Formula & Symmetry & Case & Functional & Remark & Result & observed \\
\hline
Ba-Ca-Mg-Ni compound BaCa2MgNi & P4/mmm, no. 123 & - & DFT-r2SCAN & - & CIELAB lightness 78; CIE a* 1; CIELAB yellow-blue coordinate b* 4; C*ab 4 & - \\
La-Ru-Rh-Pd compound La6RuRh2Pd & R3, no. 146 & - & DFT-r2SCAN & - & reflectance (λ = 450 nm) 49 %; reflectance (λ = 550 nm) 50 %; reflectance (λ = 633 nm) 51 %; reflectance (λ = 650 nm) 51 % & - \\
Rh3Zn2Ga & Cmmm & - & DFT-r2SCAN & - & ρ × λ (worst axis) 10.6 ×10⁻¹⁶ Ω m² & - \\
cesium gold bromide Cs3Au2Br & P4/mmm, no. 123 & - & r2SCAN shifted to the HSE06 gap + SOC & - & calculated onset–gap separation (E_onset − E_gap) 0.34 eV; E_onset (direct absorption, α = 10/μm) 2.73 eV; direct contribution to the absorption coefficient at 589 nm 0.00 per μm; maximum theoretical PV efficiency for a 0.5-micrometer-thick absorber (direct absorption only) 13.6 % & - \\
rubidium vanadium bromide RbV2Br6 & C2/m, no. 12 & - & r2SCAN+U+rVV10 & - & shear modulus G 8.4 GPa; Young's modulus (Y) 22.1 GPa; ν 0.31; density 3.78 g cm⁻³; B 16.9 GPa; Ranganathan–Ostoja-Starzewski anisotropy index 1.9 & - \\
barium palladium antimonide Ba3Pd2Sb4 & C2/m, no. 12 & - & r2SCAN+rVV10 & - & ε1 at 633 nm 2.5; absorptive part ε2 of the complex permittivity for 633 nm light 11 & - \\
AgMn2GaTe4 & I-42m & - & DFT-PBEsol & without LO-TO splitting & highest phonon wavenumber at q = 0 (without LO–TO splitting) 204 cm⁻¹ & - \\
W4CoCuAl10 & P4/mmm & Re substituting for W (next to 8 Al and 4 Cu), 12.5% Re & DFT-r2SCAN & - & D(E) averaged from about 0.4 eV below to about 0.4 eV above EF 0.276 states/eV per atom; degree of spin polarisation around EF -37.26 %; total spin magnetic moment of the cell 3.342 Bohr magnetons; maximum spin magnetic moment on a single atom 1.602 Bohr magnetons & - \\
Ca-Ir-Cu compound Ca2IrCu3 & R-3m, no. 166 & - & DFT-r2SCAN & - & ε2^inter(3 eV) 9.2; ε2^inter(5 eV) 6.5 & - \\
potassium hypophosphite (KH2PO2) & C2/c, no. 15 & - & DFT-r2SCAN & - & F_vib(50 K) 129 meV/atom; F_vib(100 K) 126 meV/atom; F_vib(200 K) 113 meV/atom; F_vib(298 K) 94 meV/atom; F_vib(600 K) 8 meV/atom; F_vib(1000 K) -151 meV/atom & - \\
hafnium zinc gallium oxide Hf4ZnGaO2 & P-6m2, no. 187 & - & SevenNet-0 (machine-learned potential) & - & lowest optical phonon frequency at Γ (imaginary shown as negative) 52.70 cm⁻¹ & - \\
Nb4InAlC2 & P-6m2 & - & SOGGA & - & D(E) averaged from about 0.2 eV below to about 0.2 eV above EF 0.419 states/eV per atom & - \\
high-temperature barium germanate & - & F_O center, position 4a, x/a = 0.24, y/b = 0.1, z/c = 0.59 & r2SCAN with HSE06 band edges & - & emission FWHM at 300 K for hole capture in charge state -1 0.74 eV & - \\
SrMoO4 & Cmcm & - & DFT-r2SCAN & - & incompressibility 50 GPa & SrMoO4 (I41/a): bulk modulus 73 GPa \\
Mg2Rh5Si2As & P4/mbm & - & DFT-r2SCAN & - & ε1 at 633 nm 2.2; absorptive part ε2 of the complex permittivity for 633 nm light 22 & - \\
cesium potassium platinum phosphide CsKPtP2 & Cmcm, no. 63 & - & r2SCAN+rVV10 & - & 3p orbital population per P atom (occupied states) 3.9; centroid of the occupied P 3p PDOS (E_VBM = 0) -3.26 eV & - \\